- VSrHO2 [P4/mmm], transition: Néel: PBE force theorem, mean field Néel temperature in the mean-field approximation (force theorem) 414 K
- FePbF7 [C2/m], transition: Néel: PBE force theorem, mean field Néel temperature in the mean-field approximation (force theorem) 188 K